Simulation summary

r2SCAN+rVV10 gives tetragonal MgGa₂Te₄ [P4̄2m, #111] (at 600 K) a median free path (heat carriers) of 26 nm, a median speed (heat carriers) of 1.6 km/s and a median lifetime (heat carriers) of 15 ps.